Sc3O (space group P6322, #182) by r²SCAN => unit-cell volume (8 atoms) 142.5 Å³, volume per atom 17.81 Å³
BiPb2PS6 (space group C2/m, #12) by GGA-PBE => cell volume V (Z = 2) 473.8 Å³, volume per atom 23.69 Å³
Li4SrP2 (space group R-3m) by DFT-LDA => conventional cell volume (hexagonal axes) 353.6 Å³, number of atoms in the cell 21
GaAgMg2SeO3 (space group Cm, #8) by SevenNet-0 (machine-learned potential) => unit cell volume 248.5 Å³, number of formula units Z 2, volume per atom 15.53 Å³